First-principles data

Crystal & Space group & Method & Centroid of the r2SCAN+U phonon DOS [cm-1] & Highest r2SCAN+U phonon frequency [cm-1] & Phonon zero-point energy E$_{ZP}$ from r2SCAN with a Hubbard U correction [meV per atom] & Harmonic isochoric heat capacity at 298 K from r2SCAN with a Hubbard U correction [J/(mol K)] \\
\hline
Li$_{7}$Cr$_{2}$O$_{6}$F$_{3}$ & P$\bar{1}$ & harmonic phonons (r2SCAN+U, with PBEsol+U's Born charges) & 379 & 742 & 70.4 & 338 \\